Computed values

| formula | space group | functional | remark | result |
|---|---|---|---|---|
| V4SiTe4Se4 | #216 | r2SCAN meta-GGA | - | unit cell volume 1288 Å³; number of formula units Z 4 |
| YLu7C3N | #8 | PET-MAD-S 1.6 (machine-learned potential) | - | cell volume 495.9 Å³; number of atoms in the cell 24 |
| LaPt4Pd | P6/mmm | r2SCAN meta-GGA | - | unit cell volume (Z = 2) 223.1 Å³ |
| RbPbI2Br | #47 | PBE+D3(BJ) | - | unit-cell volume 211.1 Å³; number of formula units Z 1 |
| YZn | R-3m | r2SCAN meta-GGA | - | conventional cell volume (hexagonal axes) 150.8 Å³; number of atoms in the cell 6 |
| CoPt | #164 | EAM (force field) | - | cell volume V 52.13 Å³; number of atoms in the cell 4 |
| CoAg6Al | #123 | GGA-PBEsol | - | volume of the unit cell 125.2 Å³; number of formula units Z 1; volume per atom 15.65 Å³ |
| CoPd3Si4 | #6 | PET-MAD-S 1.6 (machine-learned potential) | - | cell volume (8 atoms) 111.1 Å³ |
| Ga4Al2N3P3 | #156 | r2SCAN meta-GGA | - | cell volume V 182.4 Å³; number of formula units Z 1; volume per atom 15.20 Å³ |
| η-AuSn4 | #68 | r2SCAN meta-GGA | - | cell volume V (Z = 4) 508.0 Å³ |
| Ca2ZnO3 | Cmc21 | rigid-ion Morse (force field) | - | cell volume V (Z = 4) 355.0 Å³ |
| BSb | #42 | DFT-LDA | - | volume of the unit cell 175.6 Å³; number of atoms in the cell 8 |
| Ta4NbCr | #123 | r2SCAN meta-GGA | - | cell volume V (Z = 1) 101.9 Å³; volume per atom 16.99 Å³ |
| Ca2Sb3AsP2 | #1 | HSE06 hybrid DFT | - | unit-cell volume 212.4 Å³; number of atoms in the cell 8; volume per atom 26.55 Å³ |
| Sc2SbSe | #194 | r2SCAN meta-GGA | - | cell volume 183.2 Å³; number of formula units Z 2 |
| RbPb2LaBr8 | #10 | r2SCAN+rVV10 | - | unit-cell volume 457.6 Å³; number of atoms in the cell 12 |
| Ni3Zn3Ge | #166 | HISS | - | unit cell volume (hexagonal axes) 272.3 Å³; number of atoms in the cell 21 |
| CrUO5(SO4) | #14 | r2SCAN+rVV10 | - | conventional cell volume (Z = 4) 712.3 Å³ |
| SrHfTe3 | #12 | r2SCAN+rVV10 | - | unit cell volume 727.6 Å³; number of formula units Z 4; volume per atom 36.38 Å³ |
| InSb2Se4Br | C2/m | RPBE | it relaxed far from the starting structure | unit cell volume 1342 Å³; number of formula units Z 4 |
| YScO3 | #73 | r2SCAN meta-GGA | - | cell volume V (80 atoms) 1071 Å³ |
| Sc2Cu2Sn | #127 | LAK | - | cell volume 186.5 Å³; number of formula units Z 2 |
| SnSi4Ge5 | I-4m2 | GGA-PBE | - | unit-cell volume 466.7 Å³; number of formula units Z 2 |
| In3NSb2 | #119 | HSEsol | - | unit cell volume (12 atoms) 315.4 Å³ |